Task: estimate the BEEF-vdW, on RPBE's structures result for the (100) surface plane of Rh2Bi in Pnma (slab: large).
Answer: OH adsorption energy (BEEF-vdW) 0.21 eV, OOH adsorption energy (BEEF-vdW) 3.12 eV and E_ads(OH) − E_ads(OOH) (BEEF-vdW) -2.91 eV